DFT results

hexagonal InZnHf (space group P6_3/mmc) / r2SCAN / bulk modulus 111 GPa
spinel MgY2Te4, temperature: 300 / HSE06 / lattice part of the thermal conductivity parallel to c at 300 K (Boltzmann transport theory, HSE06 hybrid DFT) 3.47 W m⁻¹ K⁻¹
tetragonal WV2O6 (space group P4_2/mnm) / r2SCAN+U / ⟨μ_spin(V)⟩ including induced moments 2 Bohr magnetons
monoclinic Ac2LaNa3S6 (space group C2/m) / r2SCAN+rVV10 / out-of-plane (⊥ ab) electron effective mass m* 0.62 m_e / b-axis electron effective mass 0.63 m_e / a-axis electron effective mass 0.63 m_e
Sn4SF6 (space group Cmc21) / r2SCAN+rVV10 / mean Bader effective charge QB of Sn 1.46 e / mean Bader effective charge QB of S -1.03 e / mean Bader effective charge QB of F -0.80 e
Mn(BH4)2 (space group I41/acd) / r2SCAN / max. atomic-sphere spin moment ms 4.00 Bohr magnetons / stabilization energy of the best altermagnetic state over the best competing magnetic state -1.4 meV per magnetic atom
trigonal Pt2TlSe3 (space group P-3m1) / r2SCAN / most intense Raman peak 210 cm^-1 / % of total integrated Raman intensity in the dominant peak 35 / differential Raman cross section per unit volume of the strongest line 73000 ×10⁻⁹ per cm per sr / summed Raman efficiency ΣS_i (all peaks) 210000 ×10⁻⁹ per cm per sr / average electronic contribution to the dielectric constant 15.86
monoclinic Au2Pd4La3 (space group C2/m) / r2SCAN / La 5d PDOS per atom integrated over occupied states 2.0 / EF-referenced center of mass of the occupied La 5d partial DOS -2.67 eV / La 4f PDOS per atom integrated over occupied states 0.2 / EF-referenced center of mass of the occupied La 4f partial DOS -2.36 eV / Pd 4d PDOS per atom integrated over occupied states 9.3 / EF-referenced center of mass of the occupied Pd 4d partial DOS -2.86 eV
orthorhombic Au2MoTi2 (space group Cmmm) / r2SCAN / Ti 3d PDOS per atom integrated over occupied states 2.8 / EF-referenced center of mass of the occupied Ti 3d partial DOS -1.88 eV / Mo 4d PDOS per atom integrated over occupied states 5.5 / EF-referenced center of mass of the occupied Mo 4d partial DOS -1.80 eV / Au 5d PDOS per atom integrated over occupied states 9.6 / EF-referenced center of mass of the occupied Au 5d partial DOS -4.96 eV
orthorhombic MnZnO3 (space group Pnma) / HSE06 / calculated smallest direct band-gap energy Eg,dir 2.26 eV
rhombohedral Zn3AgY4 (space group R-3m) / r2SCAN+rVV10 / bulk modulus 69 GPa
α-vanadium pentoxide / r2SCAN+rVV10 and r2SCAN / frequency of the strongest IR mode 500 cm^-1 / integrated intensity of the strongest infrared absorption band 4129 km/mol / sum of infrared (IR) band intensities 12111 km/mol / ωLO,max 1104 cm^-1
La3Ga4Ge (space group I4/mcm) / r2SCAN / average imaginary part of the interband relative permittivity (800–2500 nm) 36
La4O4(PO4)Cl (space group Pmn21) / r2SCAN / O 2p PDOS per atom integrated over occupied states 4.8 / DOS-weighted average of E − E_VBM over occupied O 2p states -1.75 eV / Cl 3p PDOS per atom integrated over occupied states 5.5 / DOS-weighted average of E − E_VBM over occupied Cl 3p states -1.55 eV
cubic Mg3GeO (space group Pm-3m) / HSE06 / lowest q = 0 optical phonon frequency ν_opt (minus sign if imaginary) 159.2 cm^-1
trigonal BiAl2Cs2AsH2 (space group P3m1), superlattice with a 1 + 1 repeat / LDA / bulk modulus 33 GPa
Ca2PdAl6 (space group P-3m1) / r2SCAN / DOS at EF 0.39 per eV per atom
tetragonal Ta2LaGe2 (space group I4/mmm) / r2SCAN+rVV10 / bulk modulus 130 GPa
Cs3AgF5 (space group P4/mbm) / r2SCAN / ⟨μ_spin(Ag)⟩ including induced moments 1 Bohr magnetons
tetragonal ordered BeTe0.5Se0.5 (space group P-4m2), T = 300 K / r2SCAN / a-axis lattice thermal conductivity of a single 100 nm grain 21 W m⁻¹ K⁻¹ / phonon thermal conductivity in the b direction inside one 100 nm grain 21 W m⁻¹ K⁻¹ / κL ∥ c (within one 100 nm grain) 15 W m⁻¹ K⁻¹
ZrMo2 (111) on top of NdSb (100) / r2SCAN+rVV10 / ideal work of separation (W_sep) 2.46 J/m² / minimum atom–atom distance between film and substrate 2.69 Å / work function difference (film minus the substrate) 0.78 eV
KCl (100) on top of InAs (100) / r2SCAN+rVV10 / ideal work of separation (W_sep) 0.359 J/m² / minimum atom–atom distance between film and substrate 2.93 Å / interfacial dipole -1.25 eV
orthorhombic ZnAuY (space group Pnma) / r2SCAN / DOS at EF 0.61 per eV per atom
amorphous TiO2, Re on Ti's site / HSE06 (remark: this method failed its lab check; a learned potential made the glass; the carrier often lies away from the defect) / standard deviation over sites of the 0/-1 transition level above the valence band edge 0.15 eV
tetragonal Al4Pd5Hf (space group P4/mmm) / r2SCAN / logarithmic volume derivative of the magnetic moment 3.02 / bulk modulus 166 GPa
monoclinic SnAu4Sr (space group C2/m) / r2SCAN / width of the energy range where the principal components of Re ε differ in sign 0.00 eV / average imaginary part of the interband relative permittivity (800–2500 nm) 48
orthorhombic TiBaTe3 (space group C222_1) / r2SCAN+rVV10 / ρ × λ (worst axis) 200 ×10⁻¹⁶ Ω m²
tetragonal Ga2NiRh4Mn (space group P4/mmm), Co-for-Ni substitution (CoNi), 1 of 4 replaced / r2SCAN / DOS within ~0.4 eV of EF 0.435 states/eV per atom / spin polarization P close to the Fermi level -27.80 % / total spin moment per cell 28.61 Bohr magnetons / maximum atom-resolved spin moment 3.947 Bohr magnetons
monoclinic Al2Cu4Zr (space group P2_1/m) / r2SCAN / DOS at EF 0.41 per eV per atom
rhombohedral CuCdMg2S4 (space group R3m) / PET-MAD-S 1.6 (machine-learned potential) / volume per atom 17.6 Å³/atom
YSc2AlS6 (space group R3) / r2SCAN / E_hull 88 meV/atom / cohesive energy (E_coh) 5.28 eV/atom / ρ 3.12 g/cm^3
rhombohedral CuNaF2 (space group R-3m) / r2SCAN+U / shear modulus μ 11 GPa / elastic modulus 31 GPa